Laboratory data

Nb0.4Mo0.6 (Im-3m, bcc) | experimental | Sommerfeld coefficient 1.62 mJ/(mol K²)
Ta | experimental | Sommerfeld coefficient 5.9 mJ/(mol K²)
Ce (alpha) | experimental | Sommerfeld coefficient 12.8 mJ/(mol K²)
Ti0.6899Nb0.3046Mn0.0055 (Im-3m, bcc, beta-annealed and quenched) | experimental | Sommerfeld coefficient 10.07 mJ/(mol K²)
Mg2Si0.4Sn0.6 (polycrystal, 1.7e+20 carriers per cm³, n-type, Sb-doped, Mg excess) | experimental | Sommerfeld coefficient 0.579 mJ/(mol K²)
Fe (bcc) | experimental | Sommerfeld coefficient 4.98 mJ/(mol K²)
CeAl2 (Fd-3m, cubic Laves) | experimental | Sommerfeld coefficient 135 mJ/(mol K²)
Nb3Al | experimental | Sommerfeld coefficient 32 mJ/(mol K²)